Computed values

trigonal Pb3S2Se (P-3m1), (11-20) face, 4.2-Å-thick slab by LAK → surface electron affinity 2.9 eV
rhombohedral ordered Ga0.4Al0.6As (R3m), (11-20) face, 4.1-Å-thick slab by DFT (PBE) → surface electron affinity 3.7 eV
In6Se5S, 2D form, isotropic in-plane strain of -2.4% by DFT (PBEsol) → electron affinity 4.1 eV
orthorhombic In3PAs2 (Imm2), (100) face, 6.4-Å-thick slab by DFT (PBEsol) → surface electron affinity 4.6 eV
tetragonal ordered HgS0.8Se0.2 (I-4m2), (100) face, 8.4-Å-thick slab by WC → surface electron affinity 4.6 eV
cubic CsO4Cl (F-43m), (110) surface, 11.4 Å film by PBE+D3(BJ) (remark: doubtful: the cells may differ in a second way, such as a distortion that only some of them made, so their differences needn't come from the stated change) → surface electron affinity 1.7 eV
Si2CGe (Pmn21), (100) surface, 6.7 Å film by DFT (PBE) → surface electron affinity 4.4 eV
lead chloride, 2D form, bilayer, 0° twist, Cl atop Pb by rev-vdW-DF2 → electron affinity 4.5 eV
WMoS2Te2, 2D form, isotropic in-plane strain of +4.8% by rev-vdW-DF2 → electron affinity 4.5 eV
rhombohedral NaHFCl (R3m), (11-20) face, 6.1-Å-thick slab by DFT (PBE) → surface electron affinity 2.0 eV
orthorhombic In2AlPAs2 (Imm2), (010) face, 18.7-Å-thick slab by SCAN → surface electron affinity 4.0 eV
monoclinic copper cadmium tin oxide Cu2CdSnO4 (C2/m), (010) face, 8.1-Å-thick slab by optB88-vdW → surface electron affinity 4.9 eV
zinc blende aluminum phosphide, (110) face, 11.6-Å-thick slab by DFT (PBEsol) → surface electron affinity 4.6 eV
ScSbTe3, 2D form, bilayer, one layer rotated by 180°, Te directly above Sb by PBE+D3(BJ) (remark: doubtful) → electron affinity 3.3 eV
monoclinic ordered Sn0.5Ge0.5Se2 (P2/m), 2D form, 2-layer slab by PBE+D3(BJ) → surface electron affinity 5.4 eV
monoclinic Cd2ZnSTe2 (Cm), (010) face, 6.6-Å-thick slab by PBE0@PBE → surface electron affinity 3.3 eV
Bi2Se2Te, sheet by PBE+D3(BJ) → electron affinity 4.7 eV
4H-Ge (P63/mmc), (0001) surface, 19.7 Å film, hydrogen-capped by r2SCAN meta-GGA → surface electron affinity 4.0 eV
CdHgSeTe (R3m), (11-20) surface, 4.5 Å film by DFT (PBEsol) → surface electron affinity 3.9 eV
TlAlPAs (P3m1), (11-20) surface, 4.1 Å film by PBE0@PBE → surface electron affinity 3.3 eV
Pb2SSe (R-3m), (11-20) surface, 8.5 Å film by DFT-LDA → surface electron affinity 3.8 eV
molybdenum disulfide, 2D form, uniaxial strain εxx = +1%, x ∥ shortest lattice vector by RPBE → electron affinity 4.4 eV
zirconium silicate, film with its surfaces parallel to the (001) planes, about 8 Å thick, with sulfur in place of the outermost oxygen by DFT-LDA → electron affinity 4.8 eV
cubic magnesium oxide (Fm-3m), (110) face, 8.9-Å-thick slab by r2SCAN meta-GGA → surface electron affinity 2.2 eV; vs experimental value: MgO (Fm-3m): surface electron affinity = 0.85 eV